Calculated properties

formula	space group	case	theory	remark	result	experiment
titanium(III) oxide	No. 12	-	r2SCAN meta-GGA	-	density 4.52 g/cm³; energy above competing phases 25 meV/atom; cohesive energy 6.72 eV/atom; states at Fermi level 0.20 per eV per atom	Ti2O3 (R-3c): cohesive energy = 6.641 eV per atom (heats of formation); Ti2O3 (corundum, R-3c): density = 4.49 g/cm³
K₄TiSiF₁₂	P3̄m1	-	r2SCAN meta-GGA	-	density 3.07 g/cm³; energy above competing phases 3 meV/atom; cohesive energy 4.77 eV/atom	-
calcite-type magnesium carbonate	-	-	r2SCAN+rVV10	-	density 3.05 g/cm³; energy above competing phases -178 meV/atom; cohesive energy 5.87 eV/atom	density = 3.04 g/cm³ (magnesite, synthetic), cohesive energy = 2707.7 kJ/mol (enthalpy of atomisation at 298 K)
PtNiPd$_4$Ru$_2$Ge$_4$	No. 121	-	r2SCAN meta-GGA	-	density 10.71 g/cm³; mean distance to the nearest neighbour 2.408 Å; lattice constant a 5.383 Å; lattice constant c 12.54 Å; mean distance from Ni to its 8 nearest neighbours 2.534 Å; mean distance from Pt to its 8 nearest neighbours 2.595 Å	-
Ti$_3$Se$_2$Te$_4$	No. 187	-	r2SCAN+rVV10	-	density 5.595 g/cm³; mean distance to the nearest neighbour 2.719 Å; lattice constant a 3.659 Å; lattice constant c 20.78 Å; mean distance from the Ti site to its 6 nearest neighbours 2.719 Å	-
V$_2$TiO$_6$	No. 58	-	r2SCAN+U	-	density 4.51 g/cm³; energy above competing phases 12 meV/atom	-
RuTh	No. 63	-	r2SCAN meta-GGA	-	density 12.40 g/cm³; energy above competing phases -113 meV/atom; cohesive energy 6.66 eV/atom; states at Fermi level 0.60 per eV per atom	-
Y$_2$Si$_5$	No. 2	-	r2SCAN meta-GGA	-	density 3.76 g/cm³; energy above competing phases 50 meV/atom; cohesive energy 5.01 eV/atom; states at Fermi level 0.24 per eV per atom	-
LaOF	P4/nmm	-	r2SCAN+rVV10	-	density 6.13 g/cm³; energy above competing phases 19 meV/atom; cohesive energy 6.84 eV/atom	LaOF (phase not stated): density = 6.02 g/cm³
ZnLuCsS$_3$	No. 63	-	r2SCAN meta-GGA	-	density 4.90 g/cm³; energy above competing phases -31 meV/atom; cohesive energy 4.31 eV/atom	-
GaMo3O6	Ia-3	-	r2SCAN+U	-	density 6.40 g/cm³; energy above competing phases 113 meV/atom	-
Ir$_8$SiAs$_{23}$	No. 6	-	r2SCAN meta-GGA	-	density 8.89 g/cm³; energy above competing phases 18 meV/atom; cohesive energy 4.47 eV/atom; states at Fermi level 0.16 per eV per atom	-
Cu$_3$NaTe$_2$	No. 160	-	r2SCAN+rVV10	-	density 6.14 g/cm³; energy above competing phases 55 meV/atom; cohesive energy 3.36 eV/atom	-
Se$_{0.43}$Ge$_{0.34}$Si$_{0.23}$ glass	-	-	r2SCAN+rVV10	a learned potential made the glass	density 4.15 g/cm³	-
GaIr$_2$OsMn$_4$	No. 25	-	r2SCAN meta-GGA	-	density 12.95 g/cm³; energy above competing phases 53 meV/atom; cohesive energy 5.08 eV/atom; states at Fermi level 0.40 per eV per atom	-
Ta$_{0.57}$Mg$_{0.33}$Al$_{0.1}$O$_{1.91}$ glass	-	-	r2SCAN+rVV10	a learned potential made the glass	density 6.473 g/cm³; Young's modulus 102.176 GPa; mean coordination of the cations 5.379; mean bond length 1.978 Å; formation energy -3.053 eV/atom	-
Sn$_2$CoSc$_8$	No. 71	-	r2SCAN meta-GGA	-	density 4.50 g/cm³	-
VBO$_4$	No. 14	-	r2SCAN meta-GGA	-	density 2.61 g/cm³; energy above competing phases 14 meV/atom; cohesive energy 6.20 eV/atom	-
Mo$_3$Ta$_3$C	No. 11	spin polarisation off	r2SCAN meta-GGA	-	density 13.09 g/cm³; cohesive energy 7.17 eV/atom; states at Fermi level 0.496 per eV per atom	-
Bi$_3$AsTe$_3$	No. 6	-	r2SCAN+rVV10	-	density 7.64 g/cm³; cohesive energy 2.74 eV/atom	-
Pt$_2$NiCo	No. 25	-	GGA-PBEsol	-	density 16.37 g/cm³; mean distance to the nearest neighbour 2.612 Å; lattice constant a 2.666 Å; lattice constant b 3.622 Å; lattice constant c 16.01 Å	-
AlZnSbTe	No. 31	-	r2SCAN+rVV10	-	density 4.95 g/cm³; energy above competing phases 9 meV/atom; cohesive energy 3.06 eV/atom	-
amorphous Sb24Ge5Se53.2Te17.8	-	-	a learned potential	-	density 5.098 g/cm³; number density 31.471 atoms/nm³	-
ordered Zn$_{0.5}$Hg$_{0.5}$S$_{0.25}$Se$_{0.75}$	No. 156	-	r2SCAN meta-GGA	-	density 6.616 g/cm³; mean distance to the nearest neighbour 2.466 Å; lattice constant a 4.122 Å; lattice constant c 13.66 Å; mean distance from the Zn site to its 4 nearest neighbours 2.470 Å	-
TiGaN$_2$	No. 156	-	r2SCAN meta-GGA	-	density 5.82 g/cm³; energy above competing phases 52 meV/atom; cohesive energy 5.52 eV/atom; states at Fermi level 0.22 per eV per atom	-
V$_2$TiCr$_2$O$_{10}$	No. 11	-	r2SCAN+U	-	density 4.08 g/cm³; energy above competing phases 18 meV/atom	-
W$_{0.75}$Hf$_{0.11}$Ni$_{0.08}$Si$_{0.06}$ glass	-	-	r2SCAN meta-GGA	a learned potential made the glass	density 16.699 g/cm³; mean coordination 12.59; mean bond length 2.870 Å; formation energy 0.241 eV/atom	-
Sn$_2$InS$_4$	No. 11	-	r2SCAN+rVV10	-	density 4.92 g/cm³; energy above competing phases 45 meV/atom; cohesive energy 3.67 eV/atom	-
RuSc$_5$	No. 12	-	r2SCAN meta-GGA	-	density 4.06 g/cm³; energy above competing phases 33 meV/atom; cohesive energy 4.63 eV/atom; states at Fermi level 0.77 per eV per atom	-
aluminum antimonide	No. 136	-	r2SCAN+rVV10	-	density 4.03 g/cm³	AlSb (zincblende, F-43m): density = 4.25 g/cm³
AlMnY	No. 74	-	r2SCAN meta-GGA	-	density 4.69 g/cm³; energy above competing phases -14 meV/atom; cohesive energy 4.03 eV/atom; states at Fermi level 0.79 per eV per atom	-
Ag$_3$LiCs$_2$F$_6$	No. 5	-	r2SCAN meta-GGA	-	density 5.573 g/cm³; mean distance to the nearest neighbour 2.266 Å; lattice constant a 6.036 Å; lattice constant b 11.63 Å; lattice constant c 6.096 Å; β of the conventional cell 98.46 °	-